Simulation summary

formula & space group & functional & M$_{tot}$ per f.u. [Bohr magnetons] \\
\hline
Ca6Co9Ni4Sb & I4/mcm & r²SCAN & 17.47 \\
strontium metatantalate & I4/mmm, #139 & HSE06 & 0.00 \\
Ba2CoCuN & P4/mmm & r²SCAN & 0.00 \\
RhAgP$_{2}$O$_{8}$ & C2/m, #12 & PBEsol & 0.00 \\